{"formula": "ordered Mg₀.₅Hg₀.₅GeP₂", "sg": "I4̄, No. 82", "xc": "TM", "unit-cell volume (16 atoms) [Å³]": 350.6}